We ran r²SCAN+rVV10 on the (0001) surface plane of GeSb2Se4 (space group R-3m, rhombohedral) (top layer Se, then Sb, from the bulk band edges) and found that its CBM depth below vacuum is 4.7 eV.

When V2Mn4GeSi (space group P4/mmm, tetragonal) (33% unlike-species pairs, P4/mmm ordering) is calculated with HISS, the calculated band-gap energy is 0.0 eV.

We ran r2SCAN on Zr6Mn7 (space group C2/m, monoclinic) and found that its B0 is 80 GPa.

We ran full matrix elements in PBEsol, on HSE06's bands on CdSc2O4 (space group Fd-3m, cubic) and found that its electron mobility calculated with full electron–phonon matrix elements is 190 cm2/V·s.

We ran r2SCAN on the 237Np nuclear gamma resonance (NGR) spectrum of SrNpO3 (space group Imma, orthorhombic) and found that its δ(Np) relative to NpAl2 is -10 mm/s.

We ran r²SCAN+U shifted to the HSE06 gap on CuMn2(PO4)3 (space group P-1, triclinic) and found that its calculated energy difference ΔE (absorption onset minus band gap) is 0.09 eV, its direct-transition absorption onset at α = 10 × 10⁴ cm⁻¹ is 3.03 eV, its absorption coefficient at 589 nm from direct transitions is 0.00 per μm and its maximum theoretical PV efficiency for a 0.5-micrometer-thick absorber (direct absorption only) is 9.4 %.

We ran r²SCAN+rVV10 on Sc2In3PuTe6 (space group C2/m, monoclinic) and found that its absolute local spin moment on Pu including SOC is 4.85 μ_B.

We ran HISS+SOC on BaSrFe4P2As2 (space group Amm2, orthorhombic) and found that its DOS near EF (about ±0.4 eV) is 0.246 states/eV per atom and its energy of mixing ΔE_mix (reference states: SrFe2PAs and BaFe2PAs, both in space group I4mm) is 8.017 meV per atom.

We ran r2SCAN on the (110) surface of CsCl-type LuCd (space group Pm-3m) (ending in LuCd over LuCd) and found that its surface formation energy is 1.2 J/m^2.

We ran HSE12s on CdI2-type VTe2 (+2.25% [1-100]/[11-20] shear strain) and found that its calculated band-gap energy is 0.0 eV.

When the (112) surface of Ba3InSe4Cl (space group I4/mcm) (ending in half a plane of In2Cl2 over Se, from the bulk band edges) is calculated with HSE06, the valence band maximum below the vacuum level is 6.0 eV.

When Pd5Si (space group Cm, monoclinic) is calculated with r2SCAN, the elastic modulus c11 is 271 GPa, the elastic modulus c12 is 124 GPa, the elastic modulus c13 is 117 GPa, the elastic modulus c22 is 236 GPa, the elastic modulus c23 is 138 GPa and the elastic modulus c33 is 196 GPa.

We ran SevenNet-l3i5 (machine-learned potential) on Ti5In (space group P-62m, hexagonal) (ε_biax = +1% in the (0001) plane, all other strains zero) and found that its softest optical mode frequency at q = 0 (negative if unstable) is 50.78 1/cm.

We ran r2SCAN on the (11-20) surface plane of HgGaSbTe (space group R3m, rhombohedral) (8.9 Å thick layer) and found that its CBM depth below vacuum is 4.1 eV.

When ZrRuRhGa (space group F-43m) is calculated with r2SCAN, the electronic density of states at the Fermi level N(EF) is 0.068 per eV per atom.

When a tetragonal Bi2O2Se(112)/monoclinic Ba3P14(011) stack is calculated with r²SCAN+rVV10, the work of separation is 0.465 J/m^2, the minimum distance across the interface d_min is 2.65 Å and the interface dipole Δ is -0.00856 eV.

We ran PBEsol on P substituting for O in La3SnO2 (space group I4/mmm) (1 in 10) and found that its DOS near EF (about ±0.4 eV) is 0.411 states/eV per atom.

We ran r2SCAN on Y4SnCSb (space group Cmcm, orthorhombic) and found that its bulk resistivity times mean free path along the axis where the product is largest is 31.1 ×10⁻¹⁶ Ω m².

When TlBaMg3V3O12 (space group C2/c, monoclinic) is calculated with r2SCAN, the average volume per atom is 13 Å^3/atom.

We ran r²SCAN+rVV10 with HSE06 band edges on tetragonal InGaP2(100) [zincblende (110)] grown on cubic ZrO2(110) and found that its valence-band offset (InGaP2 minus ZrO2) is 3.24 eV and its conduction-band offset (InGaP2 minus ZrO2) is 0.02 eV.

When IrAl4Ge (space group I41/amd, tetragonal) is calculated with r2SCAN, the rms Fermi velocity is 0.80 ×10⁶ m/s, the logarithmic moment ωln of the Eliashberg function is 20 meV, the coupling-weighted RMS phonon energy is 27 meV, the Eliashberg function moment 2∫ω α²F(ω) dω is 280 meV², the phonon energy at which the cumulative electron-phonon coupling λ(ω) reaches half its total is 21 meV and the maximum phonon energy is 50 meV.

We ran r2SCAN on Sc3SiN (space group Pm-3m, cubic) and found that its real part of the dielectric function at 633 nm is -1.7 and its imaginary permittivity ε″ at 633 nm is 8.2.

When Zr3GaO (space group Cmcm, orthorhombic) is calculated with r2SCAN, the zirconium 4d occupation number per atom is 2.9, the mean energy of the filled zirconium 4d states measured from the Fermi level is -1.99 eV, the gallium 4s occupation number per atom is 1.1, the mean energy of the filled gallium 4s states measured from the Fermi level is -6.73 eV, the gallium 4p occupation number per atom is 2.5 and the mean energy of the filled gallium 4p states measured from the Fermi level is -2.24 eV.

When K4CeDy3S8 (space group R-3m, rhombohedral) is calculated with r²SCAN+rVV10, the formation enthalpy is -2.2 eV atom⁻¹.

We ran r2SCAN on MnPt4CoNi3 (space group Imm2, orthorhombic) (ε_biax = +3% in the (001) plane, all other strains zero) and found that its total magnetic moment per atom is 1.1 μB/atom.

We ran r²SCAN with HSE06 band edges on Ga on the In site in InGa3O6 (space group P-1, triclinic) and found that its charge-state transition level (+/0) referenced to the VBM is 0.78 eV and its donor ionization energy (+/0) is 2.98 eV.

When K2TlCrBr6 (space group P21/c, monoclinic) is calculated with HSE06, the calculated band-gap energy is 2.6 eV.

We ran HSE06+D3(BJ) on B3N2P (space group Fmm2, orthorhombic) and found that its calculated lowest direct band-gap energy E_dir is 1.508 eV and its median optical transition energy is 6.215 eV.

When KSrMoF6 (space group P-31c, trigonal) is calculated with r²SCAN+U shifted to the HSE06 gap, the direct-transition absorption onset at α = 1 × 10⁴ cm⁻¹ is 6.98 eV, the calculated energy difference ΔE (absorption onset minus band gap) is 2.64 eV, the direct-transition absorption onset at α = 10 × 10⁴ cm⁻¹ is 8.33 eV, the absorption coefficient at 589 nm from direct transitions is 0.00 per μm and the maximum theoretical PV efficiency for a 0.5-micrometer-thick absorber (direct absorption only) is 0.0 %.

We ran r²SCAN+rVV10 on a hexagonal Pd2Si(11-21)/zinc-blende ZnTe(110) stack and found that its minimum distance across the interface d_min is 2.52 Å and its interface dipole Δ is 0.52 eV.

We ran r2SCAN on Ca2TiReO6 (space group P21/c) and found that its density is 5.95 g/cm3, its formation energy ΔEcp relative to the most competing phases is 18 meV per atom and its energy of cohesion is 6.23 eV atom⁻¹.

When CaMn2P2 (space group P-3m1) is calculated with Boltzmann equation in r²SCAN (remark: without scattering by spins), the anisotropy factor κ_lat(max)/κ_lat(min) at room temperature from the BTE with the r2SCAN meta-GGA is 1.15, the minimum principal component of κph(300 K) from the BTE at the r²SCAN level is 9.42 W m⁻¹ K⁻¹ and the lattice thermal conductivity (κxx + κyy + κzz)/3 at room temperature in r2SCAN is 10.3 W m⁻¹ K⁻¹.